Calculated properties

orthorhombic V5Zn in Cmmm was studied in r²SCAN, where its E_hull equals 10 meV per atom, its atomization energy per atom equals 4.16 eV atom⁻¹, its DOS at EF equals 0.80 per eV per atom, its bare Sommerfeld coefficient equals 11.28 mJ/(mol K²) and its mass per unit volume equals 6.46 g/cm^3.

Within r²SCAN+rVV10, trigonal Rb3Mg2PuBr9 in P-3m1 is found to have an E_hull of 53 meV per atom, an atomization energy per atom of 3.36 eV atom⁻¹, a DOS at EF of 0.05 per eV per atom, a bare Sommerfeld coefficient of 1.6 mJ/(mol K²), a mass per unit volume of 4.27 g/cm^3 and an E_form (SOC) of -1.790 eV atom⁻¹.

Within r²SCAN, PdPtAu in P3m1 is found to have an E_hull of 61 meV per atom, an atomization energy per atom of 4.41 eV atom⁻¹, a DOS at EF of 1.07 per eV per atom, a bare Sommerfeld coefficient of 7.56 mJ/(mol K²), a mass per unit volume of 17.4 g/cm^3 and an E_form (SOC) of -0.023 eV atom⁻¹.

tetragonal PdPt5 in P4/mmm was studied in r²SCAN, where its E_hull equals 13 meV per atom, its atomization energy per atom equals 5.42 eV atom⁻¹, its DOS at EF equals 1.69 per eV per atom, its bare Sommerfeld coefficient equals 23.82 mJ/(mol K²), its mass per unit volume equals 19.66 g/cm^3 and its E_form (SOC) equals -0.008 eV atom⁻¹.